Calculations on ScMgAg₂ (Fm-3m) with r2SCAN yield an E_f of -0.3 eV atom⁻¹.
With r2SCAN with HSE06 band edges, we obtain for a Sc-for-Mg substitution in Rb₄Mg₃H₁₀ (Cmce) (on the 8f position with (x, y, z) = (0, 0.12, 0.84)) a (+1/0) thermodynamic transition level above the valence band edge of 2.86 eV, a (+1/0) thermodynamic transition level below the conduction band edge of 1.60 eV, a (0/−1) thermodynamic transition level above the valence band edge of 4.19 eV and a (0/−1) thermodynamic transition level below the conduction band edge of 0.28 eV.